Calculated properties

We ran r2SCAN+rVV10 on As$_{2}$TeSe$_{6}$ in C2/m and found that its elastic constant (C11) is 44.6 GPa, its elastic constant (C12) is 33.9 GPa, its elastic constant (C13) is 32.4 GPa, its elastic constant (C22) is 95.1 GPa, its elastic constant (C23) is 26.5 GPa and its elastic constant (C33) is 62.5 GPa. We ran r2SCAN meta-GGA on V3WIr4 in Cmmm and found that its elastic constant (C44) is 231 GPa, its elastic constant (C55) is 178 GPa and its elastic constant (C66) is 188 GPa. When AgAu2SiTe4 in I-42m is calculated with r2SCAN+rVV10, the elastic constant (C11) is 67.1 GPa, the elastic constant (C12) is 55.6 GPa, the elastic constant (C13) is 54.1 GPa, the elastic constant (C33) is 67.9 GPa, the elastic constant (C44) is 18.2 GPa and the elastic constant (C66) is 18.1 GPa. We ran r2SCAN meta-GGA on Rh$_{2}$Mn$_{3}$Se$_{8}$ in C2/m and found that its elastic constant (C46) is 3.2 GPa. When Ti2MnFeIr2Al2 in P-4m2 is calculated with r2SCAN meta-GGA, the elastic constant (C11) is 299 GPa, the elastic constant (C12) is 44.3 GPa, the elastic constant (C13) is 144 GPa, the elastic constant (C33) is 206 GPa, the elastic constant (C44) is 132 GPa and the elastic constant (C66) is 41.8 GPa. We ran r2SCAN meta-GGA on SnFe$_{6}$La$_{12}$ in Im$\bar{3}$ and found that its elastic constant (C11) is 53.2 GPa, its elastic constant (C12) is 28.9 GPa and its elastic constant (C44) is 14.9 GPa. We ran r2SCAN+rVV10 on CuPd$_{2}$Sr$_{6}$ in C2/m and found that its elastic constant (C46) is -0.3 GPa. When RhSc$_{2}$Si in Amm2 is calculated with r2SCAN meta-GGA, the elastic constant (C11) is 176 GPa, the elastic constant (C12) is 104 GPa, the elastic constant (C13) is 88.2 GPa, the elastic constant (C22) is 104 GPa, the elastic constant (C23) is 72.8 GPa and the elastic constant (C33) is 191 GPa.